Calculated properties

r2SCAN+rVV10 predicts that Ba4Sb2O(001) on a Cu2HgSiTe4(001) substrate has a work of separation of 0.660 J/m2, a shortest distance across the interface of 2.55 Å and an interface dipole barrier of -1.14 eV. r2SCAN+rVV10 predicts that PtSi(100) on a Fe3Si(111) substrate has a work of separation of 4.56 J/m2, a shortest distance across the interface of 2.28 Å and a work function difference (film minus the substrate) of 1.26 eV. r2SCAN+rVV10 predicts that Ba3P4(010) on a SrZn2P2(10-11) substrate has a work of separation of 0.65 J/m2, a shortest distance across the interface of 2.33 Å and an interface dipole barrier of -0.72 eV. r2SCAN+rVV10 predicts that P21/c Bi2O3(010) on P42/mnm ZnF2(101) has a work of separation of 0.71 J/m2, a shortest distance across the interface of 1.89 Å and an interface dipole barrier of -1.09 eV. r2SCAN+rVV10 gives NbP(101) on a Zr(10-11) substrate a work of separation of 5.15 J/m2, a shortest distance across the interface of 2.62 Å and a work function difference (film minus the substrate) of 1.71 eV. r2SCAN+rVV10 predicts that As2Te3(100) on a BaZrN2(001) substrate has a work of separation of 0.544 J/m2, a shortest distance across the interface of 2.06 Å and an interface dipole barrier of 2.10 eV. r2SCAN+rVV10 gives HfN(100) on a RuGa2(010) substrate (remark: this method failed a lab check: work of separation) a work of separation of 2.62 J/m2. r2SCAN+rVV10 gives TaS2(0001) on a cubic CdSe(110) substrate (remark: this method failed a lab check: work of separation) a work of separation of 0.233 J/m2. r2SCAN+rVV10 gives SmRh(110) on a HfSiO4(110) substrate (remark: this method failed a lab check: work of separation) a work of separation of 1.66 J/m2. r2SCAN+rVV10 gives PdCu3(111) on an AcBr3(10-10) substrate (remark: this method failed a lab check: work of separation) a work of separation of 0.49 J/m2. r2SCAN+rVV10 gives PbF2(111) on a Bi2Se3O10(100) substrate a work of separation of 0.364 J/m2, a shortest distance across the interface of 2.09 Å and an interface dipole barrier of -0.776 eV. r2SCAN+rVV10 gives TiCoSb(100) on a BaSnO3(100) substrate, fit 2 a work of separation of 2.29 J/m2, a shortest distance across the interface of 1.84 Å and an interface dipole barrier of 0.255 eV. r2SCAN+rVV10 gives Fddd RuAl2(111) on F-43m YNiBi(110) a work of separation of 1.98 J/m2, a shortest distance across the interface of 2.33 Å and an interface dipole barrier of 0.626 eV. r2SCAN+rVV10 gives NbB(001) on a Ca2V2O7(001) substrate (remark: this method failed a lab check: work of separation) a work of separation of 2.02 J/m2. r2SCAN+rVV10 predicts that Pm-3m LaSn3(111) on R3m InSe(0001) (remark: this method failed a lab check: work of separation) has a work of separation of 0.46 J/m2. r2SCAN+rVV10 gives Ta3N5(011) covered by Cr(110) (remark: this method failed its lab check) a work of separation of 2.41 J/m2, a work of adhesion (capped at twice the metal surface energy) of 2.41 J/m2 and a Young–Dupré contact angle of 103 deg.